Simulation summary

Y5Pd2Pb (space group I4/mcm) was studied in DFT-r2SCAN, where its unit-cell volume equals 838.4 Å³, its number of formula units Z equals 4 and its volume per atom equals 26.20 Å³.
thallium hafnium tantalum oxide (TlHf$_{9}$TaO$_{21}$) (space group P-1) was studied in DFT-r2SCAN, where its unit-cell volume (Z = 2) equals 780.8 Å³.
C5Si7 (space group P3m1) was studied in GFN1-xTB (tight binding), where its unit-cell volume equals 154.6 Å³, its number of formula units Z equals 1 and its volume per atom equals 12.88 Å³.
Within DFT-PBEsol, MgGeSb$_{2}$ (space group Pna2$_{1}$) is found to have a unit-cell volume (16 atoms) of 499.6 Å³.
sodium lithium gallium iodide (NaLi$_{2}$GaI$_{4}$) (space group I4/mmm) was studied in DFT-r2SCAN, where its unit-cell volume (Z = 2) equals 505.4 Å³.
radium strontium copper oxide (RaSrCu$_{4}$O$_{8}$) (space group Cmmm) was studied in DFT-HSE06, where its unit-cell volume equals 431.5 Å³, its number of formula units Z equals 2 and its volume per atom equals 15.41 Å³.
intermetallic Zr$_{10}$AlIn$_{6}$Sn (space group P-31m) was studied in TPSS, where its unit-cell volume (18 atoms) equals 393.7 Å³.
Within MACE-MPA-0 (machine-learned potential), sodium yttrium silver bromide (Na$_{2}$YAgBr$_{6}$) (space group Fm-3m) is found to have a unit-cell volume of 1429 Å³ and a number of formula units Z of 4.
silver gold gallium selenide (AgAuGa$_{2}$Se$_{4}$) (space group I-4) was studied in r2SCAN+D3(BJ), where its unit-cell volume equals 388.4 Å³ and its number of atoms in the cell equals 16.
intermetallic CuNiBi$_{2}$In$_{8}$ (space group I4/mmm) was studied in DFT-HSE06, where its unit-cell volume (24 atoms) equals 624.4 Å³.
Within DFT-r2SCAN, intermetallic AgAu$_{6}$Ga (space group Amm2) is found to have a unit-cell volume of 276.8 Å³ and a number of formula units Z of 2.
Within MS-PBEl, HfZr2AuN (space group P4/mmm) is found to have a unit-cell volume (5 atoms) of 86.31 Å³.
Within DFT-PBEsol, Cu2HgGeTeS2Se (space group Cm) is found to have a unit-cell volume (Z = 2) of 356.2 Å³.
Within DFT-r2SCAN, cesium manganese chromium bromide (CsMnCrBr$_{6}$) (space group P6$_{3}$/mmc) is found to have a unit-cell volume (18 atoms) of 566.6 Å³ and a volume per atom of 31.48 Å³.
Cd$_{2}$SnSiN$_{4}$ (space group Pmn2$_{1}$) was studied in DFT-r2SCAN, where its unit-cell volume equals 217.4 Å³ and its number of formula units Z equals 2.
Within DFT (LDA), Cd$_{2}$STe (space group Pmn2$_{1}$) is found to have a unit-cell volume of 225.9 Å³ and a number of atoms in the cell of 8.